First-principles data

| Compound | Space group | Method | Result |
|---|---|---|---|
| Ca<sub>2</sub>CuAu<sub>6</sub> | P-3m1, no. 164 | r2SCAN meta-GGA | intraband plasma frequency 5.32 eV; v<sub>F</sub>,rms 7.44 ×10⁵ m/s; resistivity–mean free path product (ρλ) 14.0 ×10⁻¹⁶ Ω m²; lowest plasma frequency ω<sub>p</sub> 4.73 eV; plasma frequency along the direction where it is highest 5.60 eV; ρ × λ (best axis) 12.6 ×10⁻¹⁶ Ω m² |
| Ba<sub>3</sub>(CN<sub>2</sub>)<sub>2</sub> | Immm, no. 71 | r2SCAN meta-GGA | intraband plasma frequency 1.40 eV; v<sub>F</sub>,rms 3.58 ×10⁵ m/s; resistivity–mean free path product (ρλ) 96.6 ×10⁻¹⁶ Ω m²; lowest plasma frequency ω<sub>p</sub> 0.99 eV; plasma frequency along the direction where it is highest 1.57 eV; ρ × λ (best axis) 75.4 ×10⁻¹⁶ Ω m² |
| Ba<sub>4</sub>PtAg | C2/c, no. 15 | r2SCAN+rVV10 | intraband plasma frequency 2.29 eV; v<sub>F</sub>,rms 3.43 ×10⁵ m/s; resistivity–mean free path product (ρλ) 34.1 ×10⁻¹⁶ Ω m²; lowest plasma frequency ω<sub>p</sub> 2.11 eV; plasma frequency along the direction where it is highest 2.42 eV; ρ × λ (best axis) 31.1 ×10⁻¹⁶ Ω m² |
| TiSn<sub>2</sub> | Fddd, no. 70 | r2SCAN meta-GGA | intraband plasma frequency 3.25 eV; v<sub>F</sub>,rms 3.65 ×10⁵ m/s; resistivity–mean free path product (ρλ) 18.9 ×10⁻¹⁶ Ω m²; lowest plasma frequency ω<sub>p</sub> 2.50 eV; plasma frequency along the direction where it is highest 3.70 eV; ρ × λ (best axis) 14.1 ×10⁻¹⁶ Ω m² |
| Fe<sub>4</sub>Ni | Fmmm, no. 69 | r2SCAN meta-GGA | intraband plasma frequency 6.55 eV; v<sub>F</sub>,rms 4.98 ×10⁵ m/s; resistivity–mean free path product (ρλ) 7.42 ×10⁻¹⁶ Ω m²; lowest plasma frequency ω<sub>p</sub> 6.11 eV; plasma frequency along the direction where it is highest 6.82 eV; ρ × λ (best axis) 6.05 ×10⁻¹⁶ Ω m² |
| YScAl<sub>2</sub> | P4/mmm, no. 123 | r2SCAN meta-GGA | intraband plasma frequency 3.65 eV; v<sub>F</sub>,rms 5.53 ×10⁵ m/s; resistivity–mean free path product (ρλ) 21.1 ×10⁻¹⁶ Ω m²; lowest plasma frequency ω<sub>p</sub> 3.63 eV; plasma frequency along the direction where it is highest 3.68 eV; ρ × λ (best axis) 19.8 ×10⁻¹⁶ Ω m² |
| Hf<sub>2</sub>Ti<sub>3</sub>In<sub>3</sub> | Immm, no. 71 | r2SCAN meta-GGA | intraband plasma frequency 2.18 eV; v<sub>F</sub>,rms 2.72 ×10⁵ m/s; resistivity–mean free path product (ρλ) 29.9 ×10⁻¹⁶ Ω m²; lowest plasma frequency ω<sub>p</sub> 1.76 eV; plasma frequency along the direction where it is highest 2.82 eV; ρ × λ (best axis) 19.3 ×10⁻¹⁶ Ω m² |
| Ta2NiB2 | P4/mbm | r2SCAN meta-GGA | intraband plasma frequency 3.57 eV; v<sub>F</sub>,rms 3.42 ×10⁵ m/s; resistivity–mean free path product (ρλ) 14.7 ×10⁻¹⁶ Ω m²; lowest plasma frequency ω<sub>p</sub> 3.49 eV; plasma frequency along the direction where it is highest 3.61 eV; ρ × λ (best axis) 14.2 ×10⁻¹⁶ Ω m² |
| BaZr4S8 | R-3m | r2SCAN+rVV10 | intraband plasma frequency 2.67 eV; v<sub>F</sub>,rms 4.41 ×10⁵ m/s; resistivity–mean free path product (ρλ) 31.4 ×10⁻¹⁶ Ω m²; lowest plasma frequency ω<sub>p</sub> 0.71 eV; plasma frequency along the direction where it is highest 3.23 eV; ρ × λ (best axis) 21.5 ×10⁻¹⁶ Ω m² |
| MnHfSe<sub>4</sub> | P2/m, no. 10 | r2SCAN+rVV10 | intraband plasma frequency 0.29 eV; v<sub>F</sub>,rms 1.78 ×10⁵ m/s; lowest plasma frequency ω<sub>p</sub> 0.12 eV; plasma frequency along the direction where it is highest 0.38 eV; ρ × λ (best axis) 746 ×10⁻¹⁶ Ω m² |
| Ba6IrPdAg2 | R3 | r2SCAN meta-GGA | intraband plasma frequency 1.96 eV; v<sub>F</sub>,rms 2.81 ×10⁵ m/s; resistivity–mean free path product (ρλ) 39.5 ×10⁻¹⁶ Ω m²; lowest plasma frequency ω<sub>p</sub> 1.90 eV; plasma frequency along the direction where it is highest 2.06 eV; ρ × λ (best axis) 37.6 ×10⁻¹⁶ Ω m² |
| Ba2AgAu4Ga3 | P-4m2 | r2SCAN meta-GGA | intraband plasma frequency 4.25 eV; v<sub>F</sub>,rms 5.77 ×10⁵ m/s; resistivity–mean free path product (ρλ) 16.8 ×10⁻¹⁶ Ω m²; lowest plasma frequency ω<sub>p</sub> 3.53 eV; plasma frequency along the direction where it is highest 4.57 eV; ρ × λ (best axis) 14.0 ×10⁻¹⁶ Ω m² |